r2SCAN predicts that Na2TeO3 (P21/c, No. 14) has an isochoric heat capacity (50 K) of 27.6 J/(mol K), an isochoric heat capacity (100 K) of 67.8 J/(mol K), an isochoric heat capacity (200 K) of 106.8 J/(mol K), an isochoric heat capacity (298 K) of 124.2 J/(mol K), an isochoric heat capacity (600 K) of 141.6 J/(mol K) and an isochoric heat capacity (1000 K) of 146.4 J/(mol K).
PBEsol+DMFT predicts that FeNiGa2 (P4/mmm) has an electronic heat capacity coefficient γ of 7.720 mJ/(mol K²).
r2SCAN, harmonic, at constant volume gives Sr3HgHf2Zr2O12 (P1, No. 1) (element: Hg) a harmonic heat capacity at 298 K by r2SCAN of 410 J/(mol K).
r2SCAN predicts that V4CoIr5 (P4/mmm, No. 123) has an energy above hull of 99 meV/atom, a cohesive energy of 6.34 eV/atom, a states at Fermi level of 0.97 per eV per atom, an unenhanced Sommerfeld coefficient of 22.9 mJ/(mol K²), a density of 15.06 g/cm³ and a formation energy with spin-orbit coupling of -0.436 eV/atom.
r2SCAN, harmonic, at constant volume gives Cs2Ba4CuZn4Ge4Si25 (I-4, No. 82) a harmonic heat capacity at 298 K by r2SCAN of 884 J/(mol K).
harmonic phonons in HSE06 (as a correction to r2SCAN's) predicts that Ta2Ru4ZnSn (I41/amd, No. 141) (element: Sn) has a ratio of the lowest phonon gap's upper edge to its lower (1 if there is no gap) by HSE06 of 1, a zero-point energy by HSE06 of 33.8 meV per atom, a vibrational entropy at 298 K by HSE06 of 241.6 J/(mol K), a harmonic heat capacity at 298 K by HSE06 of 186.4 J/(mol K), a mean frequency of Sn's vibrations by HSE06 of 182 cm⁻¹ and a mean force constant of Sn by HSE06 of 251 N/m.
r2SCAN gives FeCoGa (I4mm, No. 107) an energy above hull of 93 meV/atom, a cohesive energy of 4.19 eV/atom, a states at Fermi level of 0.46 per eV per atom, an unenhanced Sommerfeld coefficient of 3.27 mJ/(mol K²) and a density of 8.41 g/cm³.
PBEsol+DMFT predicts that Mg3HfRh8 (P3m1, No. 156) has an electronic heat capacity coefficient γ of 15.89 mJ/(mol K²).